| crystal | symmetry | functional | melting temperature T<sub>m</sub> calculated with a foundation potential [K] | heat of fusion by a universal potential [kJ/mol] | volume change on melting (universal potential) [%] |
|---|---|---|---|---|---|
| Mg<sub>3</sub>SbN | P6<sub>3</sub>/mmc | PET-MAD, by thermodynamic integration | 1737 | 111.5 | 19.6 |
| Sc<sub>2</sub>Rh<sub>6</sub>P | Fm-3m | PET-MAD, by thermodynamic integration | 1718 | 224.1 | 2.6 |